Computed values

According to r2SCAN with HSE06 band edges, a largely disordered La3Pt gate on a-ZrO2 (remark: a learned potential made the glass; doubtful) has a p-type Schottky barrier height of 4.348 eV.
According to r2SCAN + spin-orbit coupling, holes in GeSb2Te4 [Pbam] (remark: The undoped crystal's own electrons and holes change the coefficient by 10 μV/K or more up to 10¹⁸ per cm³ at 300 K, up to 10²⁰ at 600 K and up to 10²⁰ at 900 K, and the second set's often at heavier doping and lower temperature too. Those values, of which some even have their sign reversed, hang on the gap, and on giving electrons and holes the same relaxation time. r2SCAN usually makes a gap too narrow. HSE06 gives these bands a gap of 0.38 eV) has a Seebeck coefficient at 900 K and a carrier concentration of 1e+18 cm⁻³ of -21 μV K⁻¹, a Seebeck coefficient at 900 K and a carrier concentration of 1e+20 cm⁻³ of 155 μV K⁻¹ and a Seebeck coefficient at 900 K and a carrier concentration of 1e+21 cm⁻³ of 101 μV K⁻¹.
According to PBE0, a complex of a nitrogen atom occupying an oxygen lattice site and a missing oxygen atom in bixbyite scandium(III) oxide (remark: at or just beyond a band edge in HSE06) has a (2-/1-) level relative to the valence band maximum of 6.10 eV and a (2-/1-) level's depth below the conduction band minimum of 0.36 eV.
According to r2SCAN meta-GGA, YCoNiGe2 [I-4m2, #119] has a ħω_p (intraband, unscreened) of 4.94 eV, a lowest of the three principal unscreened plasma energies of 4.40 eV, a lowest plasmon frequency of 16.93 eV, a localised surface plasmon Q factor (−ε1/ε2) for 633 nm light of 0.08, a total solar absorptance of an opaque surface of 48 % and a visible light transmittance of a 10 nm film of 40 %.
At the r2SCAN meta-GGA level, Pb3Be3S2Se4 [Cm, #8] (uniaxially strained by +1.5% along [010]) shows a theoretical lowest direct bandgap of 1.639 eV.
According to r2SCAN meta-GGA, LaRh2P2 [P4/nmm, #129] has an a-axis resistivity at 300 K of 44 micro-ohm cm and a c-axis resistivity at 300 K of 130 micro-ohm cm.
At the r2SCAN meta-GGA level, VO(AsO4) (vanadyl arsenate) [Pna21, #33] shows a formation energy relative to the convex hull of 66 meV/atom, a cohesive energy (E_coh) of 4.91 eV atom⁻¹ and a crystal density of 3.62 g/cm^3.
According to r2SCAN meta-GGA, NiIn2 [Fm-3m, #225] has a phonon energy ħω below which 50% of the resistivity ρ(77 K) arises of 13 meV.
At the r2SCAN+rVV10 level, SrYCuTeSe2 [Cmcm, #63] shows an EFG Vzz (Cu) of 1.60 ×10²¹ V/m², a η of the EFG at Cu of 0.36, a modulus of the copper nuclear quadrupole coupling e²Qq/h of 8.49 MHz, a maximum copper nuclear quadrupole resonance (NQR) frequency of 4.33 MHz, an EFG Vzz (Te) of -9.57 ×10²¹ V/m² and a η of the EFG at Te of 0.11.
According to r2SCAN meta-GGA, In2Ge [P-1] has an average volume per atom of 25.8 Å^3/atom.
At the r2SCAN meta-GGA level, Ti4Nb2C3Sb3 [C2/c, #15] shows a number of electrons in occupied 3d states per Ti atom of 2.9, an EF-referenced center of mass of the occupied Ti 3d partial DOS of -2.52 eV, a number of electrons in occupied 4d states per Nb atom of 4.2, an EF-referenced center of mass of the occupied Nb 4d partial DOS of -3.14 eV, a number of electrons in occupied 2p states per C atom of 3.3 and an EF-referenced center of mass of the occupied C 2p partial DOS of -3.81 eV.
According to r2SCAN meta-GGA, ScPt2ZnGa2 [P-3m1, #164] (remark: metallic, and in good metals electrons carry most of the heat) has a K/G of 4.76, a longitudinal wave speed cL of 3.94 km/s, a shear-wave speed cs of 1.60 km/s, a vm of 1.81 km/s, a T_Debye of 213 K and a minimum phonon thermal conductivity of 0.62 W/(m·K).
According to r2SCAN+rVV10, HgCdI2 [R3m, #160] has a nearest-neighbour bond length d(Cd–I) of 2.99 Å and a nearest-neighbour bond length d(Hg–I) of 3.86 Å.
According to r2SCAN+rVV10, RbAgMgS2 [Cmme, #67] has a formation energy relative to the convex hull of 4 meV/atom, a cohesive energy (E_coh) of 3.55 eV atom⁻¹ and a crystal density of 3.70 g/cm^3.
According to r2SCAN meta-GGA, CoPS (cobalt phosphosulphide) [Pmn21, #31] has an orientationally averaged effective hole mass (harmonic average) of 0.375 m0, a median photon energy of the optical transitions of 3.355 eV and a ΔE (vs. Pca21 phase) of 0.300 meV/atom.
At the r2SCAN+rVV10 level, Eu4OCl6 [P63mc] shows a root-mean-square displacement of Eu along one axis at 298 K of 0.116 Å, a root-mean-square displacement of O along one axis at 298 K of 0.105 Å and a root-mean-square displacement of Cl along one axis at 298 K of 0.129 Å.
According to r2SCAN+rVV10, cubic GeTe(100) covered by cubic TiN(100) (remark: this method failed a lab check: work of separation) has a work of interfacial separation of 1.00 J m⁻².
According to r2SCAN meta-GGA, HfFeAl [Imma, #74] has a bulk elastic modulus of 135 GPa.
At the r2SCAN meta-GGA level, Y4CoB14 [P4/mnc, #128] shows a DOS at EF of 0.26 per eV per atom.
At the rVV10 level, a sheet of Hf3SnSe8 [P2/m] (1 layer) shows a heat of formation of -0.90 eV atom⁻¹.
According to r2SCAN meta-GGA, RhF3 [C2/c] has a valence-band hole effective mass at an angle of 5° to the reciprocal axis a* of 1.8 m0, a hole effective mass mh* at 5° from [001] of 4.3 m0 and a b-axis hole effective mass of 5.0 m0.
At the r2SCAN meta-GGA level, a neutral missing ruthenium atom in six-layer hexagonal barium ruthenium trioxide (Wyckoff position 4f (1/3, 2/3, 0.66), Ru-rich conditions) shows a formation energy E_f of 1.06 eV.
At the r2SCAN meta-GGA level, EuB2O4 (europium(II) metaborate) [Pccn, #56] (remark: or more) shows a largest principal effective mass of holes of 50 m0 and a splitting between the spin-up and spin-down valence band maxima of 3 eV.
According to r2SCAN meta-GGA, LaTc3O12 [R3c, #161] has a modulus of the technetium nuclear quadrupole coupling e²Qq/h of 23.7 MHz and a maximum technetium nuclear quadrupole resonance (NQR) frequency of 3.89 MHz.